DFT results

La2Pt4Zn5 (Fmmm) was studied in r2SCAN, where its DOS at E_F with SOC equals 0.37 per eV per atom and its SOC-corrected cohesive energy equals 4.02 eV/atom.
TbNiC2 (Amm2, No. 38) was studied in r2SCAN, where its superconducting Tc at mu* = 0.10 in the absence of 4f moments equals 4.0 K and its superconducting Tc at mu* = 0.16 in the absence of 4f moments equals 1.5 K.
Au_Zn (next to 5 Ir, 1 Sr and 4 Zn) in SrIr5Zn7 (C2, No. 5) (1 out of 14) was studied in r2SCAN, where its N(E) within ~0.4 eV of E_F equals 0.559 states/eV per atom.
Within r²SCAN with HSE06 band edges, v_O in CaTe2O5 (P21/c, No. 14) (Wyck. 4e, frac. coords [0.48, 0.61, 0.09]) (remark: further charges may be stable) is found to have a zero-phonon energy for hole capture at a centre of charge +1 of 2.55 eV, a lattice relaxation energy for hole capture by the +1 charge state of 2.14 eV, a mean phonon energy ħω for hole capture at q = +1 of 32 meV, a lower bound on the electron–phonon coupling strength (Huang–Rhys S) for hole capture at defect charge +1 of 67.2 and a crossing-point barrier for nonradiative multiphonon hole capture by the center in charge state +1 of 0.02 eV.
SRO (Imma, No. 74) (ε_biax = -2% in the (010) plane) was studied in r2SCAN, where its total magnetic moment per atom equals 0.40 μB/atom. Experiment gives unstrained SrRuO3 (Pnma) a saturation moment per atom of 0.32 μB.
FeNi3Pd (P-1, No. 2) was studied in r2SCAN, where its ⟨V_Bader⟩(Fe) equals 10.4 Å^3, its ⟨V_Bader⟩(Ni) equals 11.2 Å^3 and its ⟨V_Bader⟩(Pd) equals 14.8 Å^3.
Within r²SCAN+rVV10, CaSn2N2 (R-3m, No. 166) (for T = 300 K) is found to have a cutoff frequency for 50% of the phonon heat transport in 100 nm grains of 91 cm⁻¹ and a cutoff frequency for 90% of the phonon heat transport in 100 nm grains of 239 cm⁻¹.
Conduction-band electrons in lithium antimonate (Pnna, No. 52) was studied in HSE06+SOC, where its Seebeck coefficient at 900 K and a carrier concentration of 1e+18 cm⁻³ equals -530 uV/K, its Seebeck coefficient at 900 K and a carrier concentration of 1e+19 cm⁻³ equals -333 uV/K and its Seebeck coefficient at 900 K and a carrier concentration of 1e+20 cm⁻³ equals -153 uV/K.
Within r²SCAN and r²SCAN+rVV10, wurtzite CuI (P63mc) is found to have an electronic contribution to the dielectric constant of 5.68, a lattice contribution to the static dielectric constant of 1.02, a n of 2.38, a refractive index anisotropy (Δn) of 0.031, a sub-bandgap reflectance of 0.167 and an electronic polarizability of 7.78 Å³ per formula unit. Experiment gives CuI (F-43m) an electronic permittivity of 5.5 (optical dielectric constant). Experiment gives CuI (phase not stated) a refractive index of 2.346 (at 589 nm, cubic form).
La3MnSb (P4mm, No. 99) was studied in r2SCAN, where its average volume per atom equals 28.6 A^3/atom.
Within r2SCAN, Ba2TiOF6 (Cc, No. 9) is found to have an E_form of -3.99 eV/atom.
Within r²SCAN shifted to the HSE06 gap, CdAl4P4Se (R3m, No. 160) is found to have a n_⊥c (λ = 589 nm) of 2.81 and an index of refraction for c-polarized light (589 nm) of 2.90.
Within r2SCAN, zinc tantalate (P42/mnm, No. 136) (for T = 300 K) is found to have a phonon thermal conductivity (κ_ph) of 4.4 W/(m K), a monoisotopic lattice thermal conductivity of 4.4 W/(m K), a lattice contribution to the thermal conductivity with 100 nm grains of 3.5 W/(m K), a lattice thermal diffusivity of 1.6 mm²/s, a C_V per unit volume of 2.77 MJ/(m³ K) and a heat-capacity-weighted mean anharmonic linewidth relative to frequency (%) of 4.3.
BaSrSiO4 (P212121, No. 19) was studied in r2SCAN, where its constant-volume specific heat capacity at 298 K equals 0.417 J/(g K).
CsP7 (Pbcm, No. 57) was studied in r²SCAN+rVV10, where its Cs-projected mean phonon frequency equals 54 cm⁻¹ and its P-projected mean phonon frequency equals 283 cm⁻¹.
NaLiNb2Se4 (P-3m1, No. 164) was studied in PBEsol, where its average volume per atom equals 18.8 A^3/atom.
Within MACE-MPA-0 (machine-learned potential), In4PAsSb2 (I-42m, No. 121) is found to have a single-crystal elastic constant C44 of 27.15 GPa, a Hill-averaged Poisson ratio of 0.324, a theoretical Vickers hardness (H_v, empirical model) of 2.838 GPa, a longitudinal acoustic velocity (polycrystalline average) of 3.712 km/s, a polycrystalline transverse sound velocity of 1.893 km/s and a Θ_D (elastic) of 198.9 K.
Within HSEsol, Hf3ZrBi2P2(11-20) (P3m1, No. 156) (film 5.7 angstroms in thickness) (remark: doubtful: it includes the strain energy of another functional's geometry) is found to have a surface energy per unit area of 1.61 J/m².
Within HSE06+BSE, Ca2SSe (R-3m, No. 166) (-1.5% axial strain in the [0001] direction) is found to have a n at 589 nm including e–h interaction of 2.493.
Within r2SCAN, Gd2AlGe2(100) (C2/c, No. 15) (a half-occupied layer of Al termination above Ge) is found to have an azimuthally averaged tensile surface stress of 0.6 N/m.
Interstitial Cu in AgCu2PSe4 (I-42m) (in the growth that favours it most) was studied in r²SCAN with HSE06 band edges (remark: further charges may be stable), where its E_f(q = +1, E_F = E_VBM) equals 0.65 eV, its E_f(q = 0, E_F = E_VBM) equals 1.69 eV and its E_f(q = -1, E_F = E_VBM) equals 2.71 eV.
Within r2SCAN, Sc5Ir (C2/m, No. 12) is found to have a total magnetic moment per atom of 0.00 μB/atom.
Within r²SCAN+rVV10, Rb3La2NpTe6 (C2/m, No. 12) is found to have a ⟨V_Bader⟩(Rb) of 30.1 Å^3, a ⟨V_Bader⟩(La) of 23.9 Å^3, a ⟨V_Bader⟩(Np) of 24.4 Å^3 and a ⟨V_Bader⟩(Te) of 52.7 Å^3.
Within r2SCAN, Sr3Ni6Sb4As2 (Immm, No. 71) is found to have a NN Ni–As separation of 2.27 angstrom, a NN Ni–Sb separation of 2.49 angstrom and a NN Sr–Ni separation of 3.26 angstrom.